Simulation summary

Compound & Space group & Theory & Range-separation parameter of the model dielectric function [Å⁻¹] \\
\hline
potassium yttrium diphosphate (KYP2O7) & Cmcm, orthorhombic & a fit to the RPA's screening (on r²SCAN's bands) & 1.38 \\
indium orthoniobate (InNbO4) & C2/m, monoclinic & a fit to the RPA's screening (on r²SCAN's bands) & 1.33 \\
ZrCu2SeS2 & C2/m, monoclinic & a fit to the RPA's screening (on r²SCAN's bands) & 1.28 \\
Li2O & Pnma & a fit to the RPA's screening (on r²SCAN's bands) & 1.38 \\